ScAs (P63/mmc), (10-10) surface / RPBE / E<sub>ad</sub> of N using RPBE 0.93 eV